Computed values

Q: What does DFT-r2SCAN give for Al1 Au1 Sc1 (P-62c)?
A: The E_hull is 0.0 meV/atom, the crystal binding energy relative to isolated atoms is 4.51 eV per atom, the electronic DOS g(E_F) is 0.40 per eV per atom, the unrenormalised electronic heat capacity coefficient is 2.82 mJ/(mol K²), the mass per unit volume is 8.09 g/cm3 and the formation energy per atom including spin-orbit coupling is -0.866 eV per atom.

Q: What does r2SCAN, harmonic, at constant volume give for cubic antiperovskite Sr3BiN?
A: The C_v (r2SCAN, harmonic, T = 298 K) is 118.0 J/(mol K).

Q: What does DFT-r2SCAN give for O3 S1 Si2 (C2)?
A: The orientation-averaged linear thermal expansion coefficient α_L(300 K) is 8.985 10⁻⁶/K, the macroscopic Grüneisen parameter at 300 K is 0.495, the Cp (300 K) is 96.78 J/(mol K) and the standard entropy at 298.15 K is 96.72 J/(mol K).

Q: What does r2SCAN+rVV10 give for La2SiTe (R-3m)?
A: The E_hull is 28 meV/atom, the crystal binding energy relative to isolated atoms is 5.30 eV per atom, the electronic DOS g(E_F) is 0.10 per eV per atom, the unrenormalised electronic heat capacity coefficient is 0.96 mJ/(mol K²), the mass per unit volume is 5.55 g/cm3 and the formation energy per atom including spin-orbit coupling is -1.359 eV per atom.

Q: What does PBEsol+DMFT at 600 K with a fixed double counting give for Si1 Ti7 (Im-3m) (double counting: fixed, bands: pbesol, kelvin: 600)?
A: The percentage of magnetic-ion-derived states at the poorer edge of the DMFT gap E_g, reported as 0 if E_g is zero or set by a wide band is 0.00 % and the electronic heat capacity coefficient by DMFT is 44.0 mJ/(mol K²).

Q: What does r2SCAN, harmonic give for B2 Hf1 Ru1 (Pnma)?
A: The upper edge divided by lower edge of the lowest-frequency gap in the r2SCAN phonon spectrum (set to 1 without a gap) is 1.65, the zero-point energy E_ZP from r2SCAN phonons is 70.9 meV/atom and the vibrational contribution to the entropy at 298 K using the r²SCAN functional is 79.2 J/(mol K).

Q: What does PET-MAD, harmonic, on a structure that the potential relaxed and DFT didn't give for Ge2 N4 Zr1 (Pm)?
A: The ω_upper/ω_lower of the lowest phonon gap (MLIP, 1 if none) is 1, the zero-point vibrational energy (ZPVE) from a machine-learning interatomic potential is 80.5 meV/atom and the S_vib (298 K, MLIP) is 112.7 J/(mol K).

Q: What does PET-OMAD-S (machine-learned potential) give for Ta1 W1 (Fd-3m)?
A: The lowest Γ-point phonon frequency excluding acoustic modes (imaginary reported as negative) is 149.8 cm⁻¹, the orientation-averaged linear thermal expansion coefficient α_L(300 K) is 5.951 10⁻⁶/K, the macroscopic Grüneisen parameter at 300 K is 1.737, the Cp (300 K) is 48.36 J/(mol K) and the standard entropy at 298.15 K is 72.26 J/(mol K).

Q: What does r2SCAN+U give for Cr1 Cu1 O6 Sb1 (P4_2nm)?
A: The heat capacity at constant volume (50 K) is 13.5 J/(mol K), the heat capacity at constant volume (100 K) is 54.0 J/(mol K), the heat capacity at constant volume (200 K) is 124.2 J/(mol K), the heat capacity at constant volume (298 K) is 163.8 J/(mol K), the heat capacity at constant volume (600 K) is 205.2 J/(mol K) and the heat capacity at constant volume (1000 K) is 216.9 J/(mol K).

Task: estimate the DFT-r2SCAN result for La3 Ni8 Sn1 (R3m).
Answer: E_hull 125 meV/atom, crystal binding energy relative to isolated atoms 4.60 eV per atom, electronic DOS g(E_F) 0.71 per eV per atom, unrenormalised electronic heat capacity coefficient 20.2 mJ/(mol K²), mass per unit volume 8.84 g/cm3 and formation energy per atom including spin-orbit coupling -0.248 eV per atom

Q: What does first-order quasi-harmonic phonons in HSE06 (with r2SCAN's k-mesh correction) give for Ca3Sn2O7 (Cmc21)?
A: The mean linear thermal expansivity α_V/3 at 300 K from HSE06 is 8.2 10⁻⁶/K, the HSE06 average coefficient of linear thermal expansion between 300 and 1000 K is 9.6 10⁻⁶/K, the HSE06-calculated mean Grüneisen constant at 300 K is 1.39, the HSE06 thermal pressure coefficient at 300 K is 3.50 MPa/K, the Reuss bulk modulus B_R at 300 K (HSE06) is 140.2 GPa and the constant-pressure heat capacity C_p at 300 K (HSE06) is 241 J/(mol K).

Task: estimate the DFT-r2SCAN result for YZr6Sn4 (R-3m).
Answer: E_hull 82 meV/atom, crystal binding energy relative to isolated atoms 5.24 eV per atom, electronic DOS g(E_F) 0.83 per eV per atom, unrenormalised electronic heat capacity coefficient 21.6 mJ/(mol K²), mass per unit volume 7.13 g/cm3 and formation energy per atom including spin-orbit coupling -0.573 eV per atom

Q: What does DFT-r2SCAN give for V3B2 (P4/mbm)?
A: The heat capacity at constant volume (50 K) is 2.5 J/(mol K), the heat capacity at constant volume (100 K) is 22.0 J/(mol K), the heat capacity at constant volume (200 K) is 64.5 J/(mol K), the heat capacity at constant volume (298 K) is 88.5 J/(mol K), the heat capacity at constant volume (600 K) is 113.5 J/(mol K) and the heat capacity at constant volume (1000 K) is 120.5 J/(mol K).

Q: What does DFT-r2SCAN give for Be1 N2 Sn1 (I-42d)?
A: The vibrational contribution to the entropy at 50 K is 2.8 J/(mol K), the vibrational contribution to the entropy at 100 K is 11.6 J/(mol K), the vibrational contribution to the entropy at 200 K is 32.8 J/(mol K), the vibrational contribution to the entropy at 298 K is 54.8 J/(mol K), the vibrational contribution to the entropy at 600 K is 109.2 J/(mol K) and the vibrational contribution to the entropy at 1000 K is 156.8 J/(mol K).

Q: What does DFT-r2SCAN give for Au1 Pd2 Zr1 (Pmmn)?
A: The E_hull is 14 meV/atom, the crystal binding energy relative to isolated atoms is 5.07 eV per atom, the electronic DOS g(E_F) is 0.39 per eV per atom, the unrenormalised electronic heat capacity coefficient is 3.68 mJ/(mol K²), the mass per unit volume is 12.4 g/cm3 and the formation energy per atom including spin-orbit coupling is -0.753 eV per atom.

Task: estimate the r2SCAN, harmonic, at constant volume result for AlHfF7 (P21/c).
Answer: C_v (r2SCAN, harmonic, T = 298 K) 176.4 J/(mol K)